First-principles data

DFT (r2SCAN) gives bilayer iridate Sr3Ir2O7 (space group I4/mmm, No. 139) a mean Bader basin volume (Sr) of 16.2 Å³, a mean Bader basin volume (Ir) of 11.4 Å³ and a mean Bader basin volume (O) of 12.5 Å³.
DFT (r2SCAN) predicts that La2Ru2Si2C (space group C2/m, No. 12) has a mean Bader basin volume (La) of 21.8 Å³, a mean Bader basin volume (Ru) of 19.9 Å³, a mean Bader basin volume (Si) of 19.3 Å³ and a mean Bader basin volume (C) of 12.6 Å³.
DFT (r2SCAN) predicts that Th2AmO6 (space group P-3m1, No. 164) has a mean Bader basin volume (Th) of 17.0 Å³, a mean Bader basin volume (Am) of 15.3 Å³ and a mean Bader basin volume (O) of 13.0 Å³.
DFT (r2SCAN) gives V5Si2P (space group I4/mcm, No. 140) a mean Bader basin volume (V) of 10.7 Å³, a mean Bader basin volume (Si) of 15.4 Å³ and a mean Bader basin volume (P) of 18.0 Å³.